Simulation summary

At the DFT-r2SCAN level, ZnPO3F [P-1] shows an elastic constant C44 of 5.3 GPa, an elastic constant C55 of 25.6 GPa, an elastic constant C66 of 28.9 GPa, an elastic constant C14 of -7.1 GPa, an elastic constant C15 of -1.2 GPa and an elastic constant C16 of -7.0 GPa.
According to DFT-r2SCAN, BaRh3Ge2 [P6/mmm, #191] has a bulk modulus B of 136 GPa.
According to r²SCAN+U, MgMn2GaO6 [P1, #1] (temperature: 300 K) has a cutoff frequency for 50% of the phonon heat transport of 85 1/cm and a cutoff frequency for 90% of the phonon heat transport of 206 1/cm.
According to r²SCAN with HSE06 band edges, a tantalum antisite on the lanthanum site (Ta(La)) in LaTa3O9 [C2/m, #12] (remark: further charges may be stable) has a 0–0 transition energy for hole capture starting from charge state +1 of 2.91 eV, a reorganization energy for hole capture by the q = +1 defect of 0.82 eV, an average vibrational quantum for hole capture by a center of charge +1 of 69 meV, a lower-bound estimate of the Huang–Rhys parameter S for hole trapping in charge state +1 of 12.0, a classical barrier for nonradiative hole capture in charge state +1 of 1.32 eV and a PL band maximum ħω_max for radiative capture of a VBM hole in charge state +1 of 2.09 eV.
At the rVV10 level, a neutral V interstitial in VNi2Te3 [P21/m] (24-atom cell, from the pure elements) shows a formation enthalpy of 0.25 eV.
At the DFT-r2SCAN level, the (110) surface of SmRh3B [Pm-3m] (ending in SmRhB over 2 Rh) shows an electron work function of 3.19 eV.
According to r²SCAN+rVV10, C21H15BrN2S [P-1, #2] has a me* of 9.00 m_e.
According to r²SCAN+rVV10, CrNb2Te2Se4 [P1, #1] has a mean Cr Bader volume of 12.0 Å3, a mean Nb Bader volume of 13.9 Å3, a mean Te Bader volume of 31.5 Å3 and a mean Se Bader volume of 27.3 Å3.
At the DFT-r2SCAN level, Au6Zn [R-3m, #166] shows a Vzz at the Zn nucleus of -0.46 ×10²¹ V/m², an EFG asymmetry (Zn) of 0.00, an unsigned quadrupole coupling constant (QCC) of Zn of 1.35 MHz and a highest-frequency Zn NQR line of 0.406 MHz.
According to DFT-r2SCAN, Zn2InGa2 [P4/mbm, #127] has a ΔHf of 0.13 eV atom⁻¹.
According to DFT (LDA), Mg3HgO4 [C2/m, #12] has a hole eff. mass (directional harmonic avg.) of 1.205 m_e.
At the r²SCAN-L level, YAl2 [P6/mmm, #191] shows an atomic volume of 20.6 Å^3/atom.